## NbB2 in I41/amd, no. 141
DFT (r2SCAN) results
Fermi-level density of states: 0.33 per eV per atom

## Sc4MgCu in P4/mmm, no. 123
DFT (r2SCAN) results
μ_Cu: 0.04 Bohr magnetons

## Ni31Si12 in P321, no. 150
DFT (r2SCAN) results
magnetic moment: 0.0 μB per atom

## GeTe2 in C2/c, no. 15
r2SCAN+rVV10 results
avg. Bader charge (Ge): 0.45 e
avg. Bader charge (Te): -0.22 e

## YCuAuIn in F-43m
DFT (r2SCAN) results
elastic constant C11: 125 GPa
elastic constant C12: 86.2 GPa
elastic constant C44: 36.2 GPa

## α-Ga4GeO8, p-type conduction
HSE06 + spin-orbit coupling results
remark: The holes are so heavy that they may hop rather than move in bands, which the calculation assumes
peak τ-scaled power factor σS²/τ at 300 K: 8.3 ×10¹⁰ W/(m K² s)
peak τ-scaled power factor σS²/τ at 600 K: 13 ×10¹⁰ W/(m K² s)
peak τ-scaled power factor σS²/τ at 900 K: 19 ×10¹⁰ W/(m K² s)

## CuMnRhO6 in P-31c
DFT (r2SCAN) results
Mn–O nearest-neighbor distance: 1.87 Å
Rh–O nearest-neighbor distance: 1.94 Å
Cu–O nearest-neighbor distance: 2.01 Å

## Ta5Sb4 contact on Ge(111)
r2SCAN with HSE06 band edges results
remark: this method failed its lab check
n-type SBH: 0.60 eV
p-type SBH: 0.05 eV

## ZnRuTeO6 in P42nm, no. 102
DFT (r2SCAN) results
average Bader volume per Zn atom: 8.2 Å^3
average Bader volume per Ru atom: 10.7 Å^3
average Bader volume per Te atom: 9.1 Å^3
average Bader volume per O atom: 11.7 Å^3

## Li3ScCl6 in P63/mcm
derived from HSE06, and from the study of self-trapping (r2SCAN+rVV10, with the carrier's self-interaction removed), with any spin-orbit correction results
theoretical bandgap with any SOC correction, minus the depth of the hole polaron level: 2.24 eV

## Na4Mn11O24 in C2/m, no. 12
r2SCAN+U results
remark: the magnetic order is undecided
largest atomic magnetic moment: 2.68 Bohr magnetons
J_s: 0.81 T
energy by which FM order is favored over the best competing order: 0.0 meV per magnetic atom

## Mg3CdGe8 in R-3m, no. 166
DFT (LDA) results
DOS near E_F (about ±0.4 eV): 0.265 states/eV per atom
alloy formation enthalpy from the R-3m parent compounds MgGe2 and CdGe2: 1.832 meV/atom

## ScInSb2B3N3Te6 in P3, no. 143
HSE06 with spin-orbit coupling results
HSE06+SOC band gap: 0.37 eV
HSE06 spin-splitting energy ΔE at the VBM: 84 meV
CBM spin splitting (HSE06): 288 meV
linear-in-k spin-splitting parameter of the conduction band edge from HSE06: 1.97 eV Å
Rashba-like share of the spin pattern at the bottom of the conduction band (HSE06 hybrid functional): 100 %
HSE06 single-axis weight of the spin polarisation at the bottom of the conduction band: 50 %

## Mg2Ni2Ta2O9 in Pbcn, no. 60, neutral O vacancy (V_{O}), in the oxygen-rich limit
r2SCAN+U results
E_f: 6.2 eV

## Ba3CrO6 in Cmc21, no. 36, conduction-band electrons
r2SCAN + spin-orbit coupling results
remark: The undoped crystal's own electrons and holes change the coefficient by 10 μV/K or more up to 10¹⁹ per cm³ at 600 K and up to 10²⁰ at 900 K, and the second set's often at heavier doping and lower temperature too. Those values, of which some even have their sign reversed, hang on the gap, and on giving electrons and holes the same relaxation time. r2SCAN usually makes a gap too narrow. HSE06 gives these bands a gap of 1.86 eV; The electrons are so heavy that they may hop rather than move in bands, which the calculation assumes
Seebeck coefficient at 600 K and a carrier concentration of 1e+18 cm⁻³: -125 μV/K
Seebeck coefficient at 600 K and a carrier concentration of 1e+19 cm⁻³: -610 μV/K
Seebeck coefficient at 600 K and a carrier concentration of 1e+20 cm⁻³: -423 μV/K
Seebeck coefficient at 600 K and a carrier concentration of 1e+21 cm⁻³: -223 μV/K

## CaY2AlO in P4/mmm, no. 123
DFT (PBEsol) results
intrinsic resistivity at 300 K: 24 μΩ-cm